| Formula | Space group | Theory | Result |
|---|---|---|---|
| y-Y2Si2O7 | - | r²SCAN | conventional cell volume (22 atoms) 282.7 Å³ |
| V4NbCN4 | R3m | MACE-MPA-0 (machine-learned potential) | conventional cell volume (hexagonal axes, Z = 3) 273.8 Å³ |